Simulation summary

Compound, Space group, Case, Method, Remark, Conduction-band effective mass [mₑ], measured
BiTeF, P63mc, -, LDA, doubtful, 0.27, -
triclinic Mn₂Ni₃O₂₄P₆Ti, "P1, triclinic", -, r2SCAN+U, -, 44.00, -
triclinic C₁₁H₁₁N₃O, "P1̄, triclinic", -, r2SCAN+rVV10, -, 2.80, -
trigonal BaBr₆CsSc, "P3̄1c, trigonal", -, r2SCAN+rVV10, -, 33.00, -
cubic Ne, "Fm3̄m, cubic", -, r2SCAN+D3(BJ), -, 0.76, "Ne (solid, Fm-3m): electron mass 0.5 m_e (from Wannier series of Xe impurity, impurity exciton spectra)"
monoclinic ClH₂O₂Tb, "P2₁/m, monoclinic", -, r²SCAN, -, 1.00, -
monoclinic Sn₂Te₅, "C2/m, monoclinic", -, r2SCAN+rVV10, -, 0.16, -
monoclinic CrF₃K, -, -, r2SCAN+U, -, 3.70, -
Rb2Pb(CO3)2, R-3m, -, r²SCAN, -, 0.68, -
cubic BaF₆RbRh, "F4̄3m, cubic", -, r²SCAN, -, 2.02, -
triclinic C₄H₂₀B₄Br₂N₂O₆, "P1̄, triclinic", under 3 GPa pressure, r2SCAN+D3(BJ), doubtful, 9.20, -
cubic F₆GeRb₂, "Fm3̄m, cubic", cell parameters taken from Cs₂GeF₆, GGA-PBEsol, -, 0.65, -
monoclinic La₆N₂O₂S₃Se, "Cm, monoclinic", -, r²SCAN, -, 1.02, -
monoclinic AsGaRb, "C2/m, monoclinic", -, r2SCAN+rVV10, -, 0.23, -
rhombohedral Mg₆SeTe₅, "R3, rhombohedral", -, PBEsol+D3(BJ), -, 0.18, -
tetragonal BeTe₅Zn₄, "I4̄m2, tetragonal", -, r²SCAN, -, 0.14, -
orthorhombic As₂S₃, "Pnma, orthorhombic", -, r2SCAN+rVV10, -, 0.36, -
cubic AgCl₆Na₂Rh, "Fm3̄m, cubic", -, HSE06, -, 0.43, -
tetragonal Cl₅Cs₂OW, "I4mm, tetragonal", -, r2SCAN+U+rVV10, -, 6.40, -
rhombohedral Al₂AsB₃P₄, "R3m, rhombohedral", -, TASK, -, 0.37, -
cubic HfK₂O₆Te, "Fm3̄m, cubic", -, r²SCAN, -, 0.44, -
rhombohedral K₂NbO₆Ta, "R3m, rhombohedral", "SL with (m, n) = (1, 1)", HSE06, -, 0.60, -
monoclinic MnRbSe₃Ti, "P2₁/m, monoclinic", -, r2SCAN+rVV10, -, 1.30, -
orthorhombic CuPaRbS₃, "Cmcm, orthorhombic", -, r2SCAN+rVV10, -, 6.00, -